DFT results

- Y2Mn4Al3C3 [C2/c, monoclinic]: r2SCAN mean net atomic charge of Y from Bader analysis 1.68 e, mean net atomic charge of Mn from Bader analysis 0.57 e, mean net atomic charge of Al from Bader analysis -0.31 e, mean net atomic charge of C from Bader analysis -1.57 e
- Cs2CdBr3Cl [Immm, orthorhombic]: r2SCAN+rVV10 n-type DOS effective mass 0.48 m₀, effective density of states in the conduction band at 300 K 8.3e+18 per cm³, energy difference between the first and second conduction bands 2.29 eV, mh* 2.4 m₀, valence band DOS mass 6.5 m₀, Nv at 300 K 4.1e+20 per cm³
- Ba3Cu2F12 [Pnnm, orthorhombic]: r2SCAN closest Cu–F contact distance 1.85 Å, closest Ba–F contact distance 2.60 Å
- GaN, complex of a missing Ga atom and a substitutional S impurity at the N site (v_Ga–S_N): HSE06 (remark: S_N–v_Ga can rearrange into a lower defect; shallow levels aren't counted) highest thermodynamically stable charge state 1 e, min. stable charge state -2 e
- Ga2SiTe [I-42d, tetragonal], temperature: 600, bands: hse06, carriers: holes, doping: 19: strained cells' stresses (r2SCAN+rVV10) AMSET input longitudinal modulus 107 GPa
- Na2SeO4 [Cmcm, orthorhombic]: HSE06 theoretical bandgap 5.57 eV
- Sr6CaSn(BO3)6 [R-3, rhombohedral], interstitial Na (Na_i): the study of a defect (r2SCAN, against HSE06's band edges, with one trapped carrier's self-interaction removed) defect formation energy for a midgap Fermi level, minimized over the allowed atomic chemical potentials 1.93 eV, midgap interstitial formation energy E_form relative to the elemental phase 0.53 eV
- ScRuRhGa [Pmmm]: r2SCAN interband imaginary permittivity ε″ at 0.5 eV 35, interband imaginary permittivity ε″ at 0.75 eV 31, interband imaginary permittivity ε″ at 1 eV 17, interband imaginary permittivity ε″ at 1.25 eV 16, interband imaginary permittivity ε″ at 1.5 eV 12, interband imaginary permittivity ε″ at 2 eV 17